HSE06+D3(BJ) run on HfSSe (P21/m), nanosheet, number of layers: 1 finished: valence band maximum below the vacuum level = 6.37 eV
r2SCAN run on VMoPt2 (P4/mmm) finished: EFG asymmetry parameter η at the V site = 0.00, EFG asymmetry parameter η at the Mo site = 0.00